Calculated properties

Calculations on YNi6Zn6 (space group Immm, #71) with r2SCAN yield a unit cell volume (Z = 2) of 341.4 Å³. Calculations on 6H hexagonal perovskite Ba3SrTa2O9 with HSE06 yield a unit cell volume (30 atoms) of 496.1 Å³ and a volume per atom of 16.54 Å³. Calculations on Hf5Ta2TlPbB10 (space group P3m1, #156) with r2SCAN yield a unit cell volume (Z = 1) of 239.0 Å³. With MACE-MPA-0 (machine-learned potential), we obtain for IrAsTe (space group Pmn2_1, #31) a unit cell volume of 126.4 Å³ and a number of atoms in the cell of 6. Calculations on SrGaGe2 (space group P-3m1) with r2SCAN yield a unit cell volume of 192.0 Å³ and a number of atoms in the cell of 8. Calculations on Y2Pt2Sn (space group Immm) with MACE-MPA-0 (machine-learned potential) yield a unit cell volume of 223.0 Å³, a number of formula units Z of 2 and a volume per atom of 22.30 Å³. Calculations on Y2NBi (space group P4/nmm) with r2SCAN yield a unit cell volume (Z = 2) of 187.4 Å³. Calculations on BiZn3O3F5 (space group P21/m) with r2SCAN+rVV10 yield a unit cell volume (Z = 2) of 286.6 Å³. Calculations on rock-salt rubidium fluoride (space group Fm-3m, #225) with PET-OMat (a learned potential that was trained on PBE), at its own relaxed structure and not DFT's yield a unit cell volume (8 atoms) of 189.1 Å³ and a volume per atom of 23.64 Å³. With HSE06, we obtain for SrGaAlS4 (space group P4/nbm, #125) a unit cell volume of 334.3 Å³ and a number of atoms in the cell of 14. Calculations on WC-type tantalum mononitride with PBE yield a unit cell volume (2 atoms) of 21.84 Å³ and a volume per atom of 10.92 Å³. With r2SCAN, we obtain for ordered MgYRh2Sn1.5Si0.5 (space group Cm, #8) a unit cell volume (24 atoms) of 462.6 Å³.